crystal & symmetry & functional & net spin moment [μB per atom] & measured \\
\hline
monoclinic bismuth iron oxide & C2/m & r²SCAN+U & 0.00 & BiFeO3 (perovskite): saturation moment per atom = 0.01 μB (in a saturating field, 5 K, weak ferromagnetism of canted antiferromagnet, epitaxial film, SQUID magnetometry) \\